1. Rb2TlErF6 in P21/c: HSE (remark: 4f levels left out) calculated minimum direct band gap 6.39 eV
2. MgO₁₆Ti₃V₅ in P1, No. 1: HSE calculated minimum direct band gap 1.27 eV
3. K3ErTm2Se6 in C2/m: r²SCAN+rVV10 (remark: 4f levels left out) calculated minimum direct band gap 2.83 eV
4. B₂MnO₆Sr in R-3, No. 148: HSE calculated minimum direct band gap 3.73 eV
5. F₈GaNa₂V in Cmmm, No. 65: r²SCAN+U calculated minimum direct band gap 1.82 eV
6. AlKO₆Ti₂ in C2/c, No. 15: HSE calculated minimum direct band gap 5.06 eV, calculated band gap including spin-orbit coupling 5.03 eV
7. GeMgO₆W in P-31c, No. 163: HSE calculated minimum direct band gap 3.97 eV, calculated band gap including spin-orbit coupling 3.90 eV, calculated minimum vertical band gap in the presence of SOC 3.95 eV
8. stannite Cu₂GeS₄Zn: HSE calculated minimum direct band gap 1.70 eV, calculated band gap including spin-orbit coupling 1.69 eV, ρ 4.32 g/cm^3, decomposition energy ΔE_d (compound minus competing phases) 6 meV/atom [experiment: band gap 2.25 eV (stannite, 300 K, direct), density 4.354 g/cm³ (stannite, 300 K, X-ray)]